Computed values

1. Zn2AuAg (Fm-3m): r2SCAN meta-GGA volume of the conventional unit cell (Z = 4) 248.0 Å³
2. AlGa5N6 (P3m1): PET-OMAD-S (machine-learned potential) unit-cell volume (12 atoms) 134.8 Å³
3. SnHfSi2O8 (I-4m2): SevenNet-0 (machine-learned potential) unit cell volume (Z = 2) 265.5 Å³, volume per atom 11.06 Å³
4. TiThO4 (I41/a): r2SCAN meta-GGA unit-cell volume 314.4 Å³, number of atoms in the cell 24, volume per atom 13.10 Å³
5. ScTiAg4Al2 (P4/mmm): DFT (PBEsol) unit-cell volume (8 atoms) 133.2 Å³, volume per atom 16.65 Å³
6. LaTeCl (P4/nmm): PET-OMAD-S (machine-learned potential) conventional cell volume (Z = 2) 168.8 Å³
7. ordered Ta0.5Nb0.5MnNi2 (P4/mmm): DFT (PBEsol) unit cell volume 97.63 Å³, number of atoms in the cell 8
8. Nb7Rb2O18 (P-3m1): r2SCAN meta-GGA volume of the unit cell (27 atoms) 415.8 Å³